Simulation summary

AgLiTeCl6 (#163) was studied in r²SCAN+rVV10, where its electric field gradient V_zz at Te equals 0.89 ×10²¹ V/m², its η_Q(Te) equals 0.00, its electric field gradient V_zz at Cl equals 16.9 ×10²¹ V/m², its η_Q(Cl) equals 0.42, its magnitude of the Cl quadrupole coupling constant equals 33.3 MHz and its Cl NQR frequency ν_NQR (highest line) equals 17.1 MHz.
LaNiRuP2 (I-4m2) was studied in DFT-r2SCAN, where its electric field gradient V_zz at La equals -2.91 ×10²¹ V/m², its η_Q(La) equals 0.00, its magnitude of the La quadrupole coupling constant equals 14.5 MHz, its La NQR frequency ν_NQR (highest line) equals 3.10 MHz, its electric field gradient V_zz at Ni equals 0.12 ×10²¹ V/m² and its η_Q(Ni) equals 0.00.
Within DFT-r2SCAN, Li5MnH8 (Cmmm) is found to have an electric field gradient V_zz at Mn of 12.8 ×10²¹ V/m², a η_Q(Mn) of 0.09, a magnitude of the Mn quadrupole coupling constant of 102 MHz and a Mn NQR frequency ν_NQR (highest line) of 30.5 MHz.
Within DFT-r2SCAN, FePd6Zn5 (C2/m) is found to have an electric field gradient V_zz at Fe of -2.89 ×10²¹ V/m² and a η_Q(Fe) of 0.69.
Ac2CeK3Se6 (#12) was studied in r²SCAN+rVV10, where its electric field gradient V_zz at Ac equals 10.7 ×10²¹ V/m² and its η_Q(Ac) equals 0.02.
BaMg2PtSi (I4mm) was studied in DFT-r2SCAN, where its electric field gradient V_zz at Ba equals 12.7 ×10²¹ V/m², its η_Q(Ba) equals 0.00, its magnitude of the Ba quadrupole coupling constant equals 72.8 MHz, its Ba NQR frequency ν_NQR (highest line) equals 36.4 MHz, its electric field gradient V_zz at Mg equals 0.89 ×10²¹ V/m² and its η_Q(Mg) equals 0.30.
Sn2Sc6O (#164) was studied in DFT-r2SCAN, where its electric field gradient V_zz at Sc equals -1.77 ×10²¹ V/m², its η_Q(Sc) equals 0.72, its magnitude of the Sc quadrupole coupling constant equals 9.41 MHz, its Sc NQR frequency ν_NQR (highest line) equals 1.90 MHz, its electric field gradient V_zz at Sn equals 1.43 ×10²¹ V/m² and its η_Q(Sn) equals 0.00.
HfRuSn (Pnma) was studied in DFT-r2SCAN, where its electric field gradient V_zz at Hf equals -16.7 ×10²¹ V/m², its η_Q(Hf) equals 0.33, its magnitude of the Hf quadrupole coupling constant equals 1362 MHz, its Hf NQR frequency ν_NQR (highest line) equals 289 MHz, its electric field gradient V_zz at Ru equals -7.53 ×10²¹ V/m² and its η_Q(Ru) equals 0.75.
Within DFT-r2SCAN, Pr6Mg23C (Fm-3m) is found to have an electric field gradient V_zz at C of 0.00 ×10²¹ V/m².
PdBaCl6 (#15) was studied in r²SCAN+rVV10, where its electric field gradient V_zz at Ba equals -2.85 ×10²¹ V/m², its η_Q(Ba) equals 0.10, its magnitude of the Ba quadrupole coupling constant equals 16.3 MHz and its Ba NQR frequency ν_NQR (highest line) equals 8.16 MHz.
K3Mn2I8 (R-3m) was studied in r²SCAN+U+rVV10, where its electric field gradient V_zz at Mn equals -2.27 ×10²¹ V/m², its η_Q(Mn) equals 0.00, its magnitude of the Mn quadrupole coupling constant equals 18.1 MHz and its Mn NQR frequency ν_NQR (highest line) equals 5.42 MHz.
Ga4V2Zr (#139) was studied in DFT-r2SCAN, where its electric field gradient V_zz at Zr equals 7.02 ×10²¹ V/m², its η_Q(Zr) equals 0.00, its magnitude of the Zr quadrupole coupling constant equals 29.9 MHz, its Zr NQR frequency ν_NQR (highest line) equals 8.96 MHz, its electric field gradient V_zz at V equals -4.17 ×10²¹ V/m² and its η_Q(V) equals 0.00.